Computed values

At the DFT-r2SCAN level, amorphous W61Si39 (remark: a learned potential made the glass) shows a Kubo-Greenwood resistivity at 300 K of 187 μΩ cm.